Calculated properties

Task: estimate the PET-OMat-S (machine-learned potential) result for CrFeO₃ (R3c).
Answer: conventional cell volume (hexagonal axes) 312.8 Å³, number of formula units Z 6 and volume per atom 10.43 Å³

Task: estimate the GAM result for Na₂AgTlBr₆ (R3).
Answer: conventional cell volume (hexagonal axes, 30 atoms) 974.3 Å³ and volume per atom 32.48 Å³

Task: estimate the SevenNet-0 (machine-learned potential) result for MgZnO₂ (C2/m).
Answer: conventional cell volume 238.0 Å³, number of formula units Z 6 and volume per atom 9.916 Å³

Task: estimate the DFT-PBE result for Ni3Ti-type TiPt₃.
Answer: conventional cell volume 246.2 Å³ and number of atoms in the cell 16